DFT results

Q: What does r²SCAN give for Li₂NiCu₃Ge₂ (P4/nmm)?
A: The total magnetic moment per formula unit is 0.00 Bohr magnetons.

Task: estimate the r2SCAN+rVV10 result for Li3YPu2Te6 (C2/m).
Answer: total magnetic moment per formula unit 0.00 Bohr magnetons

Q: What does r²SCAN give for Hf2MoC3 (P-3m1)?
A: The total magnetic moment per formula unit is 0.00 Bohr magnetons.

Q: What does WC give for W₆CoCu (Pm3̄) (remark: another spin order may be lower)?
A: The total magnetic moment per formula unit is 1.29 Bohr magnetons.

Q: What does r²SCAN give for HfZrIr2Sb2 (P-4m2)?
A: The total magnetic moment per formula unit is 0.00 Bohr magnetons.

Task: estimate the r²SCAN result for Zn₄Se₃S (P4̄3m).
Answer: total magnetic moment per formula unit 0.00 Bohr magnetons

Q: What does PBE+U give for BaYCr3O7 (Cmm2) (remark: another spin order may be lower)?
A: The total magnetic moment per formula unit is 9.0 Bohr magnetons.

Q: What does GGA-PBEsol give for Ti₃WAu₂ (P4/mmm) (remark: doubtful; another spin order may be lower)?
A: The total magnetic moment per formula unit is 0.80 Bohr magnetons.

Task: estimate the r²SCAN result for YMgPt2 (P63/mmc).
Answer: total magnetic moment per formula unit 0.00 Bohr magnetons

Q: What does GGA-PBEsol give for ZrIn (Cmcm)?
A: The total magnetic moment per formula unit is 0.00 Bohr magnetons.

Task: estimate the r2SCAN+rVV10 result for CH₂ (Pnma).
Answer: total magnetic moment per formula unit 0.00 Bohr magnetons

Task: estimate the GGA-PBEsol result for Mn₄Co₂PdNi (Amm2) (remark: doubtful: the cells may differ in a second way, such as a distortion that only some of them made, so their differences needn't come from the stated change; another spin order may be lower).
Answer: total magnetic moment per formula unit 18.02 Bohr magnetons

Q: What does r²SCAN give for BaCaCu₃O₅ (Cmmm)?
A: The total magnetic moment per formula unit is 0.00 Bohr magnetons.

Task: estimate the GGA-PBEsol result for NbMnIn (P63/mmc) (remark: another spin order may be lower).
Answer: total magnetic moment per formula unit 2.33 Bohr magnetons

Task: estimate the GGA-PBEsol result for Hf5AgSn3 (P63/mcm).
Answer: total magnetic moment per formula unit 0.00 Bohr magnetons

Q: What does r²SCAN give for La₃HgN (Imma)?
A: The total magnetic moment per formula unit is 0.00 Bohr magnetons.

Q: What does r2SCAN+U give for NiFe₂F₆ (Cmmm)?
A: The total magnetic moment per formula unit is 2.00 Bohr magnetons.

Q: What does N12-SX give for SrMnIn₃ (Pm3̄m)?
A: The total magnetic moment per formula unit is 0.00 Bohr magnetons.

Task: estimate the r2SCAN+rVV10 result for PbU₂O₄Br₄ (C2/m).
Answer: total magnetic moment per formula unit 0.00 Bohr magnetons

Q: What does r²SCAN give for TaCo₂ (Fd3̄m)?
A: The total magnetic moment per formula unit is 3.13 Bohr magnetons.

Task: estimate the r²SCAN result for Fe2BeGa (I4/mmm).
Answer: total magnetic moment per formula unit 0.00 Bohr magnetons

Task: estimate the r2SCAN+rVV10 result for RaBaPb (Pnma).
Answer: total magnetic moment per formula unit 0.00 Bohr magnetons

Task: estimate the vdW-DF3-opt2 result for HoPt4Au2Hg (I4/mmm) (remark: 4f moments left out).
Answer: total magnetic moment per formula unit 0.00 Bohr magnetons

Task: estimate the r²SCAN result for DyPd₂Sn (P6₃/mmc) (remark: 4f moments left out).
Answer: total magnetic moment per formula unit 0.00 Bohr magnetons

Task: estimate the optB86b-vdW result for LuThO₃Br (P4/nmm).
Answer: total magnetic moment per formula unit 0.00 Bohr magnetons

Q: What does r²SCAN give for CaLu2HfO6 (R3)?
A: The total magnetic moment per formula unit is 0.00 Bohr magnetons.

Task: estimate the r²SCAN result for GdRh₅ (P6/mmm).
Answer: total magnetic moment per formula unit 6.88 Bohr magnetons

Q: What does r2SCAN+rVV10 give for Bi₄Se₅S (P2₁/m)?
A: The total magnetic moment per formula unit is 0.00 Bohr magnetons.

Q: What does r2SCAN+rVV10 give for Na2Tl2SiSe4 (P21212)?
A: The total magnetic moment per formula unit is 0.00 Bohr magnetons.

Task: estimate the revTPSS result for CaMg₄Zn (P6̄m2).
Answer: total magnetic moment per formula unit 0.00 Bohr magnetons

Q: What does r2SCAN+U give for MnAl₂O₄ spinel?
A: The total magnetic moment per formula unit is 0.00 Bohr magnetons.

Task: estimate the r²SCAN result for Y₃Zr₃CoSn₂ (P6̄2m).
Answer: total magnetic moment per formula unit 3.86 Bohr magnetons